First-principles data

Compound & Symmetry & Method & Remark & Result \\
\hline
rhombohedral ThHfCN & #160 & r²SCAN & - & unit cell volume (hexagonal axes, 12 atoms) 178.7 Å³ \\
rhombohedral HfCr$_3$C$_2$N$_2$ & #166 & PET-OMat-S (machine-learned potential) & not the ground state & unit cell volume (hexagonal axes, Z = 3) 235.0 Å³; volume per atom 9.793 Å³ \\
ScGa4AlAs6 & P3m1 & OFR2 & - & unit cell volume (12 atoms) 280.2 Å³ \\
Ti6Al2PN & C2/m & BEEF-vdW & - & unit cell volume (Z = 2) 307.8 Å³; volume per atom 15.39 Å³ \\
Ru2WO6 & P321 & r²SCAN & - & unit cell volume 283.8 Å³; number of formula units Z 3 \\
tetragonal AgNiSn & #131 & PET-OMat-S (machine-learned potential) & - & unit cell volume (Z = 2) 111.9 Å³ \\
trigonal Zn$_2$SeTe & #156 & LDA & - & unit cell volume (4 atoms) 97.50 Å³ \\
monoclinic TiVSe$_4$ & #12 & r2SCAN+rVV10 & - & unit cell volume (12 atoms) 254.6 Å³ \\